Computed values

Mn2Si (Pnma) / r²SCAN / shear modulus 74 GPa / Young's modulus 189 GPa
Ca$_3$Ag (Cmcm) / r²SCAN / field gradient Vzz (Ag) 3.67 ×10²¹ V/m² / field gradient's asymmetry (Ag) 0.32